Simulation summary

WCoP2 (P63/mmc) by r2SCAN meta-GGA → √⟨u²⟩ per Cartesian component for W at 298 K 0.050 angstrom, √⟨u²⟩ per Cartesian component for Co at 298 K 0.066 angstrom, √⟨u²⟩ per Cartesian component for P at 298 K 0.061 angstrom
MgNi4O8 (R-3m) by r²SCAN+U → √⟨u²⟩ per Cartesian component for Mg at 298 K 0.075 angstrom, √⟨u²⟩ per Cartesian component for Ni at 298 K 0.058 angstrom, √⟨u²⟩ per Cartesian component for O at 298 K 0.069 angstrom
IrSbS4 (C2/m) by r²SCAN+rVV10 → √⟨u²⟩ per Cartesian component for Ir at 298 K 0.068 angstrom, √⟨u²⟩ per Cartesian component for Sb at 298 K 0.081 angstrom, √⟨u²⟩ per Cartesian component for S at 298 K 0.082 angstrom
PdAu2O4 (P4/ncc) by r2SCAN meta-GGA → √⟨u²⟩ per Cartesian component for Pd at 298 K 0.063 angstrom, √⟨u²⟩ per Cartesian component for Au at 298 K 0.064 angstrom, √⟨u²⟩ per Cartesian component for O at 298 K 0.087 angstrom
Na2S2O7 (P-1) by r2SCAN meta-GGA → √⟨u²⟩ per Cartesian component for Na at 298 K 0.147 angstrom, √⟨u²⟩ per Cartesian component for S at 298 K 0.107 angstrom, √⟨u²⟩ per Cartesian component for O at 298 K 0.136 angstrom
Ca2SnTe3 (Immm) by r²SCAN+rVV10 → √⟨u²⟩ per Cartesian component for Ca at 298 K 0.111 angstrom, √⟨u²⟩ per Cartesian component for Sn at 298 K 0.132 angstrom, √⟨u²⟩ per Cartesian component for Te at 298 K 0.105 angstrom
NaLi2LaP2 (P-3m1) by r2SCAN meta-GGA → √⟨u²⟩ per Cartesian component for Na at 298 K 0.119 angstrom, √⟨u²⟩ per Cartesian component for Li at 298 K 0.127 angstrom, √⟨u²⟩ per Cartesian component for La at 298 K 0.083 angstrom, √⟨u²⟩ per Cartesian component for P at 298 K 0.086 angstrom
BaBi2O6 (P-31m) by r2SCAN meta-GGA → √⟨u²⟩ per Cartesian component for Ba at 298 K 0.106 angstrom, √⟨u²⟩ per Cartesian component for Bi at 298 K 0.084 angstrom, √⟨u²⟩ per Cartesian component for O at 298 K 0.111 angstrom
Sr5Si2P6 (Pbam) by r²SCAN+rVV10 → √⟨u²⟩ per Cartesian component for Sr at 298 K 0.097 angstrom, √⟨u²⟩ per Cartesian component for Si at 298 K 0.085 angstrom, √⟨u²⟩ per Cartesian component for P at 298 K 0.089 angstrom
BaSr2O3 (P-3m1) by r2SCAN meta-GGA → √⟨u²⟩ per Cartesian component for Ba at 298 K 0.089 angstrom, √⟨u²⟩ per Cartesian component for Sr at 298 K 0.081 angstrom, √⟨u²⟩ per Cartesian component for O at 298 K 0.096 angstrom
KBS2 (R-3c) by r2SCAN meta-GGA → √⟨u²⟩ per Cartesian component for K at 298 K 0.183 angstrom, √⟨u²⟩ per Cartesian component for B at 298 K 0.153 angstrom, √⟨u²⟩ per Cartesian component for S at 298 K 0.182 angstrom
Sr2LuRuO6 (P21/c) by r2SCAN meta-GGA → √⟨u²⟩ per Cartesian component for Sr at 298 K 0.087 angstrom, √⟨u²⟩ per Cartesian component for Lu at 298 K 0.060 angstrom, √⟨u²⟩ per Cartesian component for Ru at 298 K 0.052 angstrom, √⟨u²⟩ per Cartesian component for O at 298 K 0.088 angstrom
ScFe4Al8 (I4/mmm) by r2SCAN meta-GGA → √⟨u²⟩ per Cartesian component for Sc at 298 K 0.080 angstrom, √⟨u²⟩ per Cartesian component for Fe at 298 K 0.063 angstrom, √⟨u²⟩ per Cartesian component for Al at 298 K 0.074 angstrom
Cs2PbO2 (P-1) by r²SCAN+rVV10 → √⟨u²⟩ per Cartesian component for Cs at 298 K 0.149 angstrom, √⟨u²⟩ per Cartesian component for Pb at 298 K 0.139 angstrom, √⟨u²⟩ per Cartesian component for O at 298 K 0.152 angstrom
NiAsSe (P213) by r2SCAN meta-GGA → √⟨u²⟩ per Cartesian component for Ni at 298 K 0.073 angstrom, √⟨u²⟩ per Cartesian component for As at 298 K 0.073 angstrom, √⟨u²⟩ per Cartesian component for Se at 298 K 0.072 angstrom
Sr2CuO2Br (R-3m) by r2SCAN meta-GGA → √⟨u²⟩ per Cartesian component for Sr at 298 K 0.105 angstrom, √⟨u²⟩ per Cartesian component for Cu at 298 K 0.112 angstrom, √⟨u²⟩ per Cartesian component for O at 298 K 0.109 angstrom, √⟨u²⟩ per Cartesian component for Br at 298 K 0.118 angstrom